Formula & Symmetry & Method & Remark & Result \\
\hline
Ir2RhCo2 & Cmcm & HISS & doubtful: the cell isn't fully relaxed & volume of the conventional unit cell (Z = 4) 273.0 Å³; volume per atom 13.65 Å³ \\
CuTl$_{2}$KCl$_{5}$ & Ibam & r2SCAN+rVV10 & - & unit cell volume 960.1 Å³; number of formula units Z 4 \\
cupric oxide & P4$_{2}$/mmc & r2SCAN meta-GGA & - & cell volume 43.04 Å³; number of formula units Z 2 \\
MoNb$_{4}$Si$_{3}$C$_{8}$ & P3m1 & DFT (PBEsol) & - & volume of the conventional unit cell 198.5 Å³; number of atoms in the cell 16 \\
Na2HfMoO6 & R3 & PET-MAD-S 1.6+D3(BJ) (machine-learned potential) & - & unit cell volume (hexagonal axes, Z = 3) 353.6 Å³ \\
VMo$_{2}$Zr$_{3}$N$_{6}$ & P3m1 & SevenNet-l3i5 (machine-learned potential) & - & cell volume (Z = 1) 134.3 Å³ \\
InGaSb2 & P3m1 & DFT-LDA & - & conventional cell volume 122.1 Å³; number of formula units Z 1; volume per atom 30.54 Å³ \\
indium nitride & F$\bar{4}$3m & r2SCAN meta-GGA & - & cell volume (8 atoms) 125.0 Å³; volume per atom 15.62 Å³ \\
HgSrB$_{2}$O$_{5}$ & P$\bar{1}$ & r2SCAN meta-GGA & - & volume of the conventional unit cell (Z = 2) 246.1 Å³ \\
Ru$_{3}$Er$_{2}$Ge$_{5}$ & Ibam & r2SCAN meta-GGA & - & conventional cell volume (Z = 4) 691.6 Å³ \\
MgCs$_{2}$I$_{4}$ & I4/mmm & r2SCAN meta-GGA & - & cell volume (14 atoms) 654.8 Å³ \\
gadolinium diiodide & P2/c & r2SCAN+rVV10 & - & unit cell volume 220.0 Å³; number of formula units Z 2 \\
HgCd$_{4}$Te$_{5}$ & Cm & DFT (PBEsol) & - & cell volume V 684.5 Å³; number of formula units Z 2; volume per atom 34.22 Å³ \\
LuIrFeB2 & I-4m2 & r2SCAN+rVV10 & - & cell volume V (Z = 2) 122.9 Å³ \\
Mg3CdN & Pm-3m & SevenNet-0 (machine-learned potential) & - & volume of the unit cell 85.93 Å³; number of atoms in the cell 5 \\
AlInCo$_{4}$ & P$\bar{6}$m2 & PET-OMat-S (machine-learned potential) & - & volume of the conventional unit cell 77.78 Å³; number of formula units Z 1 \\
Ba2MgN6C6O6 & R-3 & SevenNet-l3i5 (machine-learned potential) & - & unit cell volume (hexagonal axes) 750.6 Å³; number of formula units Z 3 \\
FeB-type thorium monosilicide & - & PET-MAD (a learned potential that was trained on r2SCAN), at its own relaxed structure and not DFT's & - & unit cell volume 188.5 Å³; number of atoms in the cell 8 \\
SnZrPb$_{2}$O$_{6}$ & P4/mmm & SevenNet-l3i5 (machine-learned potential) & - & cell volume (Z = 1) 144.6 Å³; volume per atom 14.46 Å³ \\
Sn$_{4}$Au$_{3}$Pd & P2/c & r2SCAN meta-GGA & - & cell volume V 347.5 Å³; number of formula units Z 2 \\
Np$_{2}$O$_{2}$S & P$\bar{3}$m1 & r2SCAN meta-GGA & - & unit cell volume 91.30 Å³; number of atoms in the cell 5; volume per atom 18.26 Å³ \\
NdMnAl9 & P63/mmc & DFT (PBE) & - & unit cell volume 391.8 Å³; number of formula units Z 2 \\
PbAl$_{2}$Fe$_{3}$ & P$\bar{6}$m2 & MACE-MPA-0 (machine-learned potential) & - & unit-cell volume 101.3 Å³; number of atoms in the cell 6; volume per atom 16.89 Å³ \\
InAlLa$_{2}$Ba$_{4}$O$_{2}$ & I4/mmm & HISS & - & volume of the conventional unit cell 605.7 Å³; number of formula units Z 2; volume per atom 30.28 Å³ \\